First-principles data

crystal  symmetry  case  functional  remark  result
Mg₃MoN₄  Pmn2₁  N_Mo center  r2SCAN with HSE06 band edges  -  PL band width W(300 K) for hole capture by the -1 state 0.54 eV
BaSi7N10  Pc  N vacancy, site 2a at 0.22 0.16 0.34  r2SCAN with HSE06 band edges  further charges may be stable  PL band width W(300 K) for hole capture by the 0 state 0.67 eV
ferroelectric LiNbO3  R3c  N on O's site  r2SCAN with HSE06 band edges  -  emission linewidth at room temperature for electron capture by the 0 charge state 0.67 eV
SrCa₃Hf₄O₁₂  Pm  Al_Hf center, site 2c at 0.99 0.25 0.46  r2SCAN with HSE06 band edges  further charges may be stable  emission linewidth at room temperature for electron capture by the 0 charge state 0.71 eV
Ga₂TeSe₂  I4₁md  Te_Ga center  r2SCAN+rVV10 with HSE06 band edges  further charges may be stable; From another starting structure this defect rearranged the whole cell, so a lower form exists, its energies are upper limits, and its levels may be wrong  emission linewidth at room temperature for electron capture by the 0 charge state 0.37 eV
BaHfSi₃O₉  P-6c2  Nb_Hf center  r2SCAN with HSE06 band edges  -  PL band width W(300 K) for hole capture by the 0 state 0.80 eV
anatase TiO₂  I4₁/amd  Oᵢ center  DD-RSH-CAM  further charges may be stable  emission linewidth at room temperature for electron capture by the +3 charge state 0.91 eV
Ag₂Al₂Te₃Se  C2  V_Te center, site 2a at 0 0.71 0  r2SCAN+rVV10 with HSE06 band edges  -  PL band width W(300 K) for hole capture by the -1 state 0.23 eV
monoclinic Ba₂TiO₄  -  Al_Ti center  r2SCAN with HSE06 band edges  further charges may be stable  emission linewidth at room temperature for electron capture by the 0 charge state 0.65 eV
Sn(IO₃)₄  P-1  Cr_Sn center  r2SCAN+rVV10 with HSE06 band edges  -  emission linewidth at room temperature for electron capture by the 0 charge state 0.62 eV
CaWO4  I41/a  N on O's site  r2SCAN with HSE06 band edges  -  emission linewidth at room temperature for electron capture by the 0 charge state 0.66 eV
Ba₂ScO₃F  I4mm  N_O center, site 2a at 0 0 0.48  r2SCAN with HSE06 band edges  -  emission linewidth at room temperature for electron capture by the 0 charge state 0.57 eV
clinoenstatite (MgSiO₃)  P2₁/c  V_Mg center, site 4e at 0.24 0.01 0.46  r2SCAN with HSE06 band edges  -  emission linewidth at room temperature for electron capture by the -1 charge state 0.85 eV
Na₃AgO₂  Ibam  V_O center  r2SCAN with HSE06 band edges  further charges may be stable  emission linewidth at room temperature for electron capture by the +1 charge state 0.37 eV
Al₂(CN₂)₃  R-3c  Ti_Al center  r2SCAN with HSE06 band edges  -  PL band width W(300 K) for hole capture by the 0 state 0.63 eV
LaAgOTe  P4/nmm  La on Ag's site  r2SCAN with HSE06 band edges  -  PL band width W(300 K) for hole capture by the +1 state 0.35 eV